First-principles data

With PET-OMat-S (machine-learned potential), we obtain for CdSn3S4 (P4/mmm, tetragonal) a unit-cell volume (Z = 1) of 192.1 Å³.
With PET-OMat-S+D3(BJ) (machine-learned potential), we obtain for InGa2AlP4 (I-4, tetragonal) a unit cell volume (16 atoms) of 342.5 Å³ and a volume per atom of 21.40 Å³.
Calculations on Si3H12GaN (R3m, rhombohedral) with PET-MAD-S 1.6+D3(BJ) (machine-learned potential) yield a cell volume (hexagonal axes) of 609.7 Å³, a number of atoms in the cell of 51 and a volume per atom of 11.95 Å³.
With PBEsol, we obtain for TaNb5P6 (Amm2, orthorhombic) a cell volume V of 373.2 Å³, a number of atoms in the cell of 24 and a volume per atom of 15.55 Å³.
Calculations on MgYCu4 (F-43m, cubic) with rSCAN yield a unit cell volume of 368.7 Å³ and a number of formula units Z of 4.
With r²SCAN, we obtain for anti-CdI2-type ditantalum carbide a volume of the conventional unit cell of 41.42 Å³ and a number of atoms in the cell of 3.
With LDA, we obtain for Re4SeTe7 (P3m1, trigonal) a unit cell volume of 288.1 Å³ and a number of atoms in the cell of 12.
With r²SCAN, we obtain for Mg3Ir3Ga2 (R3m, rhombohedral) a volume of the unit cell (hexagonal axes) of 355.0 Å³ and a number of formula units Z of 3.
Calculations on TaTi3Mo4 (Pmmm) with HSE12s yield a unit cell volume of 126.2 Å³ and a number of formula units Z of 1.
Calculations on Ca2Ag2STeF2 (P4mm, tetragonal) with r²SCAN+rVV10 yield a unit-cell volume of 149.3 Å³ and a number of atoms in the cell of 8.
With PBEsol, we obtain for WRh4Al3 (P4/mmm, tetragonal) a unit-cell volume (Z = 1) of 107.4 Å³ and a volume per atom of 13.42 Å³.
With r²SCAN+rVV10, we obtain for BePdF6 (P-1, triclinic) a volume of the conventional unit cell of 177.4 Å³, a number of formula units Z of 2 and a volume per atom of 11.09 Å³.
Calculations on In3AlGa2P3As3 (P31m, trigonal) with PBE yield a unit cell volume (24 atoms) of 600.6 Å³ and a volume per atom of 25.03 Å³.
Calculations on BaCa23Ti4O32 (Cmmm, orthorhombic) with r²SCANh yield a cell volume V of 1697 Å³ and a number of formula units Z of 2.
Calculations on FePt2Mn (P4/mmm, tetragonal) with PBEsol (remark: not the ground state) yield a cell volume V of 54.45 Å³ and a number of formula units Z of 1.
Calculations on RhAg3Zn4 (P4/mmm) with PBEsol yield a unit cell volume of 116.9 Å³ and a number of formula units Z of 1.